La3Ge2N3O4 (I-4m2, No. 119) by SevenNet-0 (machine-learned potential) → unit cell volume 311.0 Å³, number of atoms in the cell 24
alpha-MoB2 by WC → unit cell volume (Z = 1) 25.99 Å³